DFT results

* Ta3Os (space group Pm-3n), spin-orbit: if heavy: Ziman's formula (on r²SCAN's electron-phonon coupling, with PBEsol's spin-orbit correction) rise of the phonon-limited resistivity with temperature at 300 K in r2SCAN, with any correction for spin-orbit coupling 0.359 % per K
* monoclinic La₃As₂Te (space group C2/m), spin-orbit: if heavy: Ziman's formula (on r²SCAN's electron-phonon coupling, with PBEsol's spin-orbit correction) rise of the phonon-limited resistivity with temperature at 300 K in r2SCAN, with any correction for spin-orbit coupling 0.353 % per K
* TiAl3-type TaPt₃, spin-orbit: if heavy: Ziman's formula (on r²SCAN's electron-phonon coupling, with PBEsol's spin-orbit correction) rise of the phonon-limited resistivity with temperature at 300 K in r2SCAN, with any correction for spin-orbit coupling 0.352 % per K
* monoclinic Zr₄AsTe₅ (space group C2/m): Ziman's formula (on r²SCAN's electron-phonon coupling, with PBEsol's spin-orbit correction) rise of the phonon-limited resistivity with temperature at 300 K in r2SCAN, with any correction for spin-orbit coupling 0.345 % per K